Computed values

formula, space group, functional, result
sulvanite-type Cu3Te4V, P-43m, r²SCAN+rVV10, unit cell volume 200.3 Å³; number of atoms in the cell 8; volume per atom 25.04 Å³
Hf2NbSb, P4/mmm, MS1, unit cell volume (Z = 1) 80.94 Å³; volume per atom 20.24 Å³
B4Fe9Ir3, Pm, PBE, unit cell volume 168.2 Å³; number of atoms in the cell 16
C3Si5, I-42m, PET-OMat-S+D3(BJ) (machine-learned potential), cell volume 196.7 Å³; number of formula units Z 2; volume per atom 12.29 Å³
W2Mo, Cmmm, HSE06, volume of the unit cell (12 atoms) 188.2 Å³; volume per atom 15.68 Å³
Rb3BO3, P21/c, r²SCAN, cell volume (Z = 4) 528.6 Å³
Ag3Sn, P63/mmc, SCAN+rVV10, unit cell volume (Z = 2) 146.8 Å³
Ir3V, P63/mmc, r²SCAN, cell volume 110.2 Å³; number of formula units Z 2; volume per atom 13.78 Å³